DFT results

orthorhombic BaSi2 in Pnma, Ge on Si's site, site 4c at 0.41 0.25 0.59, in the growth that favours it most; r2SCAN with HSE06 band edges; formation energy with Fermi level in mid gap: 0.06 eV
AgGa2AsSe2 in I-4m2, F on Se's site, in the growth that favours it most; r2SCAN+rVV10 with HSE06 band edges; formation energy with Fermi level in mid gap: 1.62 eV
ZnAs2 in P43212, No. 96, substitutional P on the As site, Wyckoff position 8b at (0.0, 0.98, 0.87), most favourable chemical potential limit for the defect; r2SCAN with HSE06 band edges; formation energy with Fermi level in mid gap: 0.10 eV
marcasite-type FeP2, substitutional Se on the P site, optimal growth conditions for forming the defect; r2SCAN with HSE06 band edges (remark: further charges may be stable); formation energy with Fermi level in mid gap: 0.33 eV
CsNb4Br11 in Pmma, F on Br's site, site 2f at 0.25 0.5 0.58, in the growth that favours it most; r2SCAN+rVV10 with HSE06 band edges; formation energy with Fermi level in mid gap: 0.67 eV
orthorhombic Ca2Sn, substitutional N on the Sn site, optimal growth conditions for forming the defect; r2SCAN with HSE06 band edges; formation energy with Fermi level in mid gap: 1.69 eV
Cd2ZnTe2Se in Cmc21, No. 36, vacant Zn site, optimal growth conditions for forming the defect; r2SCAN+rVV10 with HSE06 band edges (remark: further charges may be stable); formation energy with Fermi level in mid gap: 0.96 eV
Sc3InS6 in R3, S on In's site, in the growth that favours it most; r2SCAN with HSE06 band edges; formation energy with Fermi level in mid gap: 1.91 eV
CsPrS2 in R-3m, No. 166, Cs-on-Pr antisite defect, optimal growth conditions for forming the defect; r2SCAN+rVV10 with HSE06 band edges (remark: further charges may be stable); formation energy with Fermi level in mid gap: 1.73 eV
tetradymite (Bi2Te2S) in R-3m, Te vacancy, in the growth that favours it most; r2SCAN+rVV10 with HSE06 band edges (remark: further charges may be stable); formation energy with Fermi level in mid gap: 0.93 eV
Hf3ZrO8 in P-1, No. 2, Zr-on-Hf antisite defect, most favourable growth environment for this defect, position 2i, (x, y, z) = (0.22, 0.21, 0.48); r2SCAN with HSE06 band edges; formation energy with Fermi level in mid gap: 0.19 eV
YBiSe3 in P21/m, Bi vacancy, in the growth that favours it most; r2SCAN+rVV10 with HSE06 band edges; formation energy with Fermi level in mid gap: 1.22 eV